Simulation summary

[r²SCAN+U+rVV10] triclinic NiP2F12 (space group No. 2): 3d orbital population per Ni atom (occupied states) = 8.1, centroid of the occupied Ni 3d PDOS (E_VBM = 0) = -1.58 eV, 3p orbital population per P atom (occupied states) = 0.8, centroid of the occupied P 3p PDOS (E_VBM = 0) = -5.83 eV, 2p orbital population per F atom (occupied states) = 5.5, centroid of the occupied F 2p PDOS (E_VBM = 0) = -2.69 eV
[r²SCAN+rVV10] C11H10Cl2CuIN2S2 (space group P-1): 2p orbital population per N atom (occupied states) = 3.2, centroid of the occupied N 2p PDOS (E_VBM = 0) = -5.70 eV, 1s orbital population per H atom (occupied states) = 0.6, centroid of the occupied H 1s PDOS (E_VBM = 0) = -7.25 eV, 3d orbital population per Cu atom (occupied states) = 9.8, centroid of the occupied Cu 3d PDOS (E_VBM = 0) = -1.04 eV
[r2SCAN meta-GGA] orthorhombic SrBaSiO4 (space group No. 19): 5p orbital population per Ba atom (occupied states) = 5.9, centroid of the occupied Ba 5p PDOS (E_VBM = 0) = -10.55 eV, 3p orbital population per Si atom (occupied states) = 0.9, centroid of the occupied Si 3p PDOS (E_VBM = 0) = -3.34 eV, 2p orbital population per O atom (occupied states) = 5.3, centroid of the occupied O 2p PDOS (E_VBM = 0) = -1.80 eV
[r2SCAN meta-GGA] cubic PdRuLiSi (space group No. 216): 4d orbital population per Ru atom (occupied states) = 7.7, mean energy of the filled ruthenium 4d states measured from the Fermi level = -2.11 eV, 4d orbital population per Pd atom (occupied states) = 9.3, mean energy of the filled palladium 4d states measured from the Fermi level = -3.95 eV, 3p orbital population per Si atom (occupied states) = 2.8, mean energy of the filled silicon 3p states measured from the Fermi level = -4.19 eV
[r2SCAN meta-GGA] tetragonal NiHf4Ge (space group No. 97): 5d orbital population per Hf atom (occupied states) = 3.1, mean energy of the filled hafnium 5d states measured from the Fermi level = -1.73 eV, 3d orbital population per Ni atom (occupied states) = 8.8, mean energy of the filled nickel 3d states measured from the Fermi level = -2.28 eV, 4s orbital population per Ge atom (occupied states) = 1.3, mean energy of the filled germanium 4s states measured from the Fermi level = -9.36 eV
[r2SCAN meta-GGA] ScMgPt (space group Pnma): 3d orbital population per Sc atom (occupied states) = 1.8, mean energy of the filled scandium 3d states measured from the Fermi level = -2.33 eV, 5d orbital population per Pt atom (occupied states) = 9.2, mean energy of the filled platinum 5d states measured from the Fermi level = -3.73 eV
[r2SCAN meta-GGA] rhombohedral Zn2Ni5La2 (space group No. 166): 5d orbital population per La atom (occupied states) = 2.7, mean energy of the filled lanthanum 5d states measured from the Fermi level = -2.64 eV, 4f orbital population per La atom (occupied states) = 0.2, mean energy of the filled lanthanum 4f states measured from the Fermi level = -1.80 eV, 3d orbital population per Ni atom (occupied states) = 8.9, mean energy of the filled nickel 3d states measured from the Fermi level = -1.78 eV
[r²SCAN+rVV10] TlInCl4 (space group I41/amd): 6s orbital population per Tl atom (occupied states) = 2.0, centroid of the occupied Tl 6s PDOS (E_VBM = 0) = -2.40 eV, 6p orbital population per Tl atom (occupied states) = 0.7, 5s orbital population per In atom (occupied states) = 0.8, centroid of the occupied In 5s PDOS (E_VBM = 0) = -6.48 eV, 5p orbital population per In atom (occupied states) = 1.3
[r2SCAN meta-GGA] LuFeC2 (space group Amm2): 2p orbital population per C atom (occupied states) = 3.3, mean energy of the filled carbon 2p states measured from the Fermi level = -5.47 eV
[r2SCAN meta-GGA] tetragonal IrNiLa2B2N2 (space group No. 115): 5d orbital population per Ir atom (occupied states) = 7.8, mean energy of the filled iridium 5d states measured from the Fermi level = -3.79 eV, 2p orbital population per B atom (occupied states) = 2.2, mean energy of the filled boron 2p states measured from the Fermi level = -4.85 eV, 2p orbital population per N atom (occupied states) = 3.9, mean energy of the filled nitrogen 2p states measured from the Fermi level = -4.08 eV
[r²SCAN+rVV10] monoclinic Ga2TeSeS (space group No. 9): 4s orbital population per Ga atom (occupied states) = 1.1, centroid of the occupied Ga 4s PDOS (E_VBM = 0) = -7.91 eV, 4p orbital population per Ga atom (occupied states) = 1.7, 5s orbital population per Te atom (occupied states) = 1.7, centroid of the occupied Te 5s PDOS (E_VBM = 0) = -10.79 eV, 5p orbital population per Te atom (occupied states) = 4.3
[r2SCAN meta-GGA] trigonal Al2Au2AgLa (space group No. 164): 5d orbital population per La atom (occupied states) = 2.1, mean energy of the filled lanthanum 5d states measured from the Fermi level = -2.30 eV, 4f orbital population per La atom (occupied states) = 0.2, mean energy of the filled lanthanum 4f states measured from the Fermi level = -2.05 eV, 4d orbital population per Ag atom (occupied states) = 9.8, mean energy of the filled silver 4d states measured from the Fermi level = -5.42 eV
[r2SCAN meta-GGA] YSc4In15 (space group P4/mmm): 4d orbital population per Y atom (occupied states) = 2.4, mean energy of the filled yttrium 4d states measured from the Fermi level = -2.28 eV, 3d orbital population per Sc atom (occupied states) = 2.0, mean energy of the filled scandium 3d states measured from the Fermi level = -1.75 eV, 5s orbital population per In atom (occupied states) = 1.1, mean energy of the filled indium 5s states measured from the Fermi level = -5.66 eV
[r2SCAN meta-GGA] tetragonal IrRh2Ti (space group No. 123): 3d orbital population per Ti atom (occupied states) = 2.8, mean energy of the filled titanium 3d states measured from the Fermi level = -2.44 eV, 4d orbital population per Rh atom (occupied states) = 8.2, mean energy of the filled rhodium 4d states measured from the Fermi level = -2.92 eV, 5d orbital population per Ir atom (occupied states) = 7.9, mean energy of the filled iridium 5d states measured from the Fermi level = -3.11 eV
[r²SCAN+rVV10] monoclinic InPbNaCl4 (space group No. 11): 3p orbital population per Cl atom (occupied states) = 5.5, centroid of the occupied Cl 3p PDOS (E_VBM = 0) = -2.24 eV
[r2SCAN meta-GGA] TiTa3Mn4 (space group P4/mmm): 3d orbital population per Ti atom (occupied states) = 2.9, mean energy of the filled titanium 3d states measured from the Fermi level = -1.62 eV, 5d orbital population per Ta atom (occupied states) = 4.0, mean energy of the filled tantalum 5d states measured from the Fermi level = -2.63 eV, 3d orbital population per Mn atom (occupied states) = 6.0, mean energy of the filled manganese 3d states measured from the Fermi level = -1.59 eV